With r2SCAN meta-GGA, we obtain for cubic Ba$_{2}$PdZrO$_{6}$ (Fm$\bar{3}$m) a mean on-site force constant Φ$_{ii}$ of Ba of 113 N/m, a mean on-site force constant Φ$_{ii}$ of Pd of 541 N/m, a mean on-site force constant Φ$_{ii}$ of Zr of 326 N/m and a mean on-site force constant Φ$_{ii}$ of O of 175 N/m. Calculations on rhombohedral magnesium zirconate (R$\bar{3}$) with r2SCAN meta-GGA yield a mean on-site force constant Φ$_{ii}$ of Mg of 139 N/m, a mean on-site force constant Φ$_{ii}$ of Zr of 407 N/m and a mean on-site force constant Φ$_{ii}$ of O of 199 N/m. Calculations on trigonal SrCa$_{2}$Sb$_{2}$ (P$\bar{3}$m1) with r2SCAN+rVV10 yield a mean on-site force constant Φ$_{ii}$ of Sr of 48 N/m, a mean on-site force constant Φ$_{ii}$ of Ca of 71 N/m and a mean on-site force constant Φ$_{ii}$ of Sb of 79 N/m. Calculations on AgCr3O8 (C2/m) with r2SCAN+U yield a mean on-site force constant Φ$_{ii}$ of Ag of 70 N/m, a mean on-site force constant Φ$_{ii}$ of Cr of 724 N/m and a mean on-site force constant Φ$_{ii}$ of O of 261 N/m.